First-principles data

crystal; space group; theory; result
SrPd₂InSi; P4/nmm, no. 129; DFT-r2SCAN; "abs(C_Q) for In 112 MHz; highest In NQR frequency 18.7 MHz; zz component of the Si electric-field-gradient tensor in its principal axis system -1.32 ×10²¹ V/m²; (V_xx − V_yy)/V_zz at the Si site 0.00"
RbGdZnS₃; Cmcm, no. 63; r2SCAN+rVV10; "abs(C_Q) for Gd 241 MHz; highest Gd NQR frequency 123 MHz; zz component of the Zn electric-field-gradient tensor in its principal axis system -4.78 ×10²¹ V/m²; (V_xx − V_yy)/V_zz at the Zn site 0.11; abs(C_Q) for Zn 14.1 MHz; highest Zn NQR frequency 4.22 MHz"
NbO₂Br; Pnma, no. 62; r2SCAN+rVV10; "abs(C_Q) for Br 189 MHz; highest Br NQR frequency 95.5 MHz"
CaPt₂GeSi; P4/nmm, no. 129; DFT-r2SCAN; "abs(C_Q) for Ge 11.4 MHz; highest Ge NQR frequency 1.91 MHz; zz component of the Si electric-field-gradient tensor in its principal axis system -2.46 ×10²¹ V/m²; (V_xx − V_yy)/V_zz at the Si site 0.00"
C₃₄H₃₂N₂S₂; P1̄, no. 2; r2SCAN+rVV10; "abs(C_Q) for S 30.9 MHz; highest S NQR frequency 17.5 MHz"
Sr₂MnSbO₆; I4/m, no. 87; r2SCAN+U; "abs(C_Q) for Mn 16.6 MHz; highest Mn NQR frequency 4.97 MHz; zz component of the Sb electric-field-gradient tensor in its principal axis system -10.1 ×10²¹ V/m²; (V_xx − V_yy)/V_zz at the Sb site 0.00; abs(C_Q) for Sb 132 MHz; highest Sb NQR frequency 39.6 MHz"
CaRhRuO₆; P3̄1c, no. 163; DFT-r2SCAN; "abs(C_Q) for O 3.33 MHz; highest O NQR frequency 0.926 MHz"
Ca₂Ir₅B₄; Fmmm, no. 69; DFT-r2SCAN; "abs(C_Q) for B 0.929 MHz; highest B NQR frequency 0.506 MHz"